Computed values

compound; space group; system; experimental value; theory; remark; result
zinc tin antimonide; #122; hole self-trapping; -; r²SCAN+rVV10; no self-trapped carrier was found; polaron binding energy 0.00 eV
NbHfSr₂S₆; #123; -; -; DFT (PBEsol); -; formation energy from the elements -1.54 eV/atom
AlY₃O₆; #36; Y self-interstitial; -; DD-RSH-CAM; -; acceptor ionization energy (0/-) 7.06 eV
Ba₃P₆O₆N₈; #147; -; -; r2SCAN meta-GGA; -; elastic modulus c15 -10.4 GPa
ZnAgPS₄; #33; F at the S position, Wyckoff position 4a (0.17, 0.95, 0.85); -; r²SCAN with HSE06 band edges; -; "zero-phonon line energy E_ZPL for capture of an electron by the defect with charge 0 1.82 eV; d_FC (electron capture, initial charge state 0) 0.86 eV; mean phonon energy E_ph for capture of an electron by the 0 charge state 36 meV; Huang–Rhys factor S (lower bound, electron capture, q = 0) 24.0; classical electron capture barrier ΔE_b (initial charge 0) 0.27 eV; PL peak position for radiative electron capture by the 0 charge state 0.96 eV"
CrAlSbO₆; #102; -; -; r²SCAN+U and HSE06; -; "elastic modulus c11 322 GPa; elastic modulus c12 196 GPa; elastic modulus c13 156 GPa; elastic modulus c33 484 GPa; elastic modulus c44 85.6 GPa; elastic modulus c66 235 GPa"
MgSeO4; Pnma; at 300 K; -; r2SCAN meta-GGA; -; "grain-interior phonon thermal conductivity parallel to a at 100 nm grain size 2.8 W/(m·K); b-axis lattice thermal conductivity of a single 100 nm grain 2.2 W/(m·K); κ_L along c in a single 100 nm grain 2.2 W/(m·K)"
chromium arsenide; #62; -; CrAs (zincblende, F-43m): saturation moment per atom 1.5 μB (film, 300 K, epitaxial on GaAs(001), field in plane, SQUID magnetometry); HSE06 hybrid DFT; in its own antiferromagnetic order; net spin moment 0.00 μB/atom